Simulation summary

Task: estimate the r2SCAN meta-GGA result for the (0001) surface of hcp barium metal (14.2 Å thick).
Answer: DOS within ~0.2 eV of EF 1.807 states/eV per atom

Task: estimate the r2SCAN meta-GGA result for tetragonal Pd₄Si₄Sr (space group P4₂/nmc).
Answer: plasma frequency ωp 3.65 eV, vF,rms 5.26 ×10⁵ m/s, ρ0λ product 21.3 ×10⁻¹⁶ Ω m², minimum plasma energy ħω_p 3.47 eV, maximum plasma energy ħω_p 3.99 eV and product of bulk resistivity and mean free path (ρ0λ) along the optimal axis 18.5 ×10⁻¹⁶ Ω m²

Task: estimate the r2SCAN+rVV10 shifted to the HSE06 gap result for RbLiThTe3 (space group Cmcm).
Answer: calculated onset–gap separation (E_onset − E_gap) 0.25 eV, optical absorption edge at 10 μm⁻¹ (direct transitions only) 2.79 eV, direct-transition absorption coefficient α(589 nm) 0.00 per μm and photovoltaic efficiency limit of a 0.5 μm film from direct optical transitions 11.3 %

Q: What does r2SCAN meta-GGA give for tetragonal Ag₂CaSr (space group P4/mmm)?
A: The average volume per atom is 27.3 Å^3/atom.

Q: What does r2SCAN meta-GGA give for tetragonal Al₄HfRh₅ (space group P4/mmm)?
A: The average interband dielectric loss factor ε″ over the 800–2500 nm band is 27.

Q: What does r2SCAN with HSE06 band edges give for GaAs(001) contacted by Ti₅Si₃ (remark: this method failed a lab check: a barrier's change between two contacts on one III–V crystal; this method failed a lab check: a barrier's change between two nitrides or other such compounds on Si or Ge)?
A: The ΦBn is 0.75 eV and the ΦBp is 0.48 eV.

Task: estimate the BEEF-vdW result for cubic NiTi₇ (space group Im3̄m).
Answer: average volume per atom 16.2 Å^3/atom

Q: What does DFT (PBEsol) give for cubic GaRu₂V (space group Fm3̄m)?
A: The DOS within ~0.2 eV of EF is 0.209 states/eV per atom and the mean Fermi velocity ⟨vF⟩ is 4.082 10⁵ m/s.

Q: What does r2SCAN with HSE06 band edges give for the V_Cu defect in monoclinic Cu₂S₃Si (4a (0, 0.09, 0), allowed μi giving the lowest defect ΔHf)?
A: The defect formation energy of the 0 charge state for EF at the valence band edge is 1.09 eV and the defect formation energy of the -1 charge state for EF at the valence band edge is 1.22 eV.

Task: estimate the r2SCAN meta-GGA result for rhombohedral O₁₂Re₂Sr₄Zn (space group R3̄m).
Answer: Re NQCC (absolute value) 204 MHz and highest-frequency Re NQR line 61.1 MHz

Q: What does r2SCAN+rVV10 give for YAuSnTe3 (space group Pnma)?
A: The distance to the convex hull is 61 meV per atom, the cohesive energy is 3.94 eV atom⁻¹, the ρ is 7.39 g/cm^3 and the DFT+SOC formation energy is -0.738 eV atom⁻¹.

Q: What does HSE06 hybrid DFT give for monoclinic C₄H₁₂N₂NiO₆S₂ (space group P2₁/c)?
A: The calculated Eg is 5.13 eV.